Calculated properties

## AgCdAlTe3 (Cc, no. 9)
r2SCAN+rVV10 results
shear modulus: 15 GPa
E: 42 GPa

## CoGa4 (R-3m, no. 166)
r2SCAN meta-GGA results
shear modulus: 45 GPa
E: 112 GPa

## MoAl12 (Im-3, no. 204)
r2SCAN meta-GGA results
shear modulus: 64.4 GPa
E: 158 GPa
transverse contraction ratio: 0.23
calculated density: 3.26 g/cm³
incompressibility K: 96.1 GPa
universal anisotropy index A^U: 0.00
experiment: density = 3.28 g/cm³ (pycnometric)

## TiV2Ru (Immm, no. 71)
r2SCAN meta-GGA results
shear modulus: 101 GPa
E: 262 GPa
transverse contraction ratio: 0.29
calculated density: 7.49 g/cm³
incompressibility K: 210 GPa
universal anisotropy index A^U: 0.18